| crystal | space group | functional | magnetic moment [μB/formula unit] |
|---|---|---|---|
| Sr4CrTaO8 | Cmmm, no. 65 | r²SCAN+U | 0.00 |